| Crystal | Symmetry | Functional | Result |
|---|---|---|---|
| Ba2SrAg | Cmcm | r2SCAN | unit cell volume (Z = 4) 764.6 Å³ |
| ordered Ta0.3Nb0.7 | C2/m | r2SCAN | unit cell volume (20 atoms) 360.3 Å³; volume per atom 18.02 Å³ |
| NaAgPuCl6 | P-31c | r2SCAN+U | volume of the conventional unit cell (Z = 2) 480.4 Å³ |
| hcp Sn | - | PET-MAD-S 1.6 (machine-learned potential) | volume of the unit cell 54.15 Å³; number of atoms in the cell 2 |
| Sn2HgCaO6 | Pmn21 | r2SCAN | unit cell volume 249.2 Å³; number of atoms in the cell 20 |
| CuSe | F-43m | SevenNet-l3i5 (machine-learned potential) | unit cell volume 165.2 Å³; number of formula units Z 4 |
| InBiBa2O6 | Fm-3m | r2SCAN | conventional cell volume (40 atoms) 606.0 Å³; volume per atom 15.15 Å³ |
| Cr5MgTe8 | F-43m | r2SCAN | unit cell volume (56 atoms) 1538 Å³ |